Calculated properties

Calculations on rhombohedral Rb<sub>2</sub>Co<sub>3</sub>AcF<sub>12</sub> [R-3, No. 148] with r2SCAN+U yield a magnitude of the spin contribution to the cobalt magnetic moment in the presence of SOC of 2.83 Bohr magnetons and a net spin moment μ<sub>S</sub> from a spin-orbit calculation of 9.99 μB per formula unit.
Calculations on cubic Ba<sub>2</sub>LuNpO<sub>6</sub> [Fm-3m, No. 225] with r2SCAN yield a magnitude of the spin contribution to the neptunium magnetic moment in the presence of SOC of 1.68 Bohr magnetons.
Calculations on triclinic KHg<sub>2</sub>SeBr<sub>8</sub> [P-1, No. 2] with r2SCAN+rVV10 yield a magnitude of the spin contribution to the selenium magnetic moment in the presence of SOC of 0.38 Bohr magnetons.
With r2SCAN+rVV10, we obtain for NiFeTe [P-3m1] a magnitude of the spin contribution to the nickel magnetic moment in the presence of SOC of 0.45 Bohr magnetons, a magnitude of the spin contribution to the iron magnetic moment in the presence of SOC of 2.91 Bohr magnetons and a net spin moment μ<sub>S</sub> from a spin-orbit calculation of 3.26 μB per formula unit.